DFT results

At the r2SCAN level, Sc4CN (space group P2/m, No. 10) shows a net magnetic moment of 0.00 μB per formula unit.

According to PBEsol+SOC, CeFe3B2 (space group P6/mmm, No. 191) (remark: another spin order may be lower) has a net moment per formula unit of 0.51 μB.

At the HSE06 level, Bi2O3 (space group Cmc21) shows a total magnetic moment per formula unit of 0.00 μB.

At the r²SCAN+rVV10 level, Cs2LiCrS4 (space group Fddd) shows a net moment per formula unit of 1.00 μB.

At the LDA level, SrMn2P2 (space group P-3m1, No. 164) (remark: other calculations of this phase find no net moment) shows a net magnetic moment of 2.55 μB/formula unit.

According to r2SCAN, TiSbTe (space group P4/nmm, No. 129) has a net magnetic moment of 0.00 μB/formula unit.

At the r²SCAN+U level, CsRbCuF4 (space group Cmcm) shows a total magnetic moment of 0.00 μB/formula unit.

According to r²SCAN+rVV10, rock-salt ScSe (space group Fm-3m) has a magnetic moment per formula unit of 0.00 μB.

At the rSCAN level, Fe3Pt2Ni3 (space group P4mm, No. 99) (remark: another spin order may be lower) shows a magnetic moment of 11.88 μB/formula unit.

At the r2SCAN level, BaSrCaMoO6 (space group F-43m, No. 216) shows a magnetic moment per formula unit of 0.00 μB.

At the r²SCAN+rVV10 level, RbPtAuS2 (space group C2/m) shows a magnetic moment of 0.00 μB per formula unit.

At the r2SCAN level, B4CO4 (space group Cmc21) shows a net moment per formula unit of 0.00 μB.